Calculated properties

r2SCAN+rVV10 predicts that Sn2VS6 [C2/m] (remark: another spin order may be lower) has a magnetic moment of 1.00 μB per formula unit. DFT (LDA) predicts that MnFe3PtPd [Pmm2] (remark: doubtful; another spin order may be lower) has a total magnetization of 5.48 μB per formula unit. DFT-r2SCAN gives ZnAg3O2 [P-4m2] a total spin moment per formula unit of 0.00 μB. r2SCAN+rVV10 gives TaS2 [P-62c] (remark: the magnetic order is undecided) a net moment per formula unit of 0.00 μB. r2SCAN+U predicts that weberite-type CrNiNa2F7 has a magnetic moment of 1.00 μB/formula unit. DFT-r2SCAN predicts that AlMnSi2 [Cmmm] has a magnetic moment of 1.38 μB per formula unit. DFT-r2SCAN gives ZnAg2SiTe4 [I-42m] a net moment per formula unit of 0.00 μB. DFT-r2SCAN gives AlPN2 [Pmn21] a net moment of 0.00 μB/formula unit. DFT-r2SCAN gives AcCuSeO6 [P312] (remark: doubtful: two programs disagree under PBEsol; another spin order may be lower) a total magnetic moment per formula unit of 2.00 μB. DFT-r2SCAN gives Al2Mo3O12 (aluminum molybdate) [R-3c] a total magnetic moment per formula unit of 0.00 Bohr magnetons. r2SCAN+rVV10 predicts that NpFr2S3 [C2/c] has a magnetic moment of 3.0 μB per formula unit. DFT (LDA) gives tetrataenite (FeNi) a net magnetic moment of 3.18 μB per formula unit.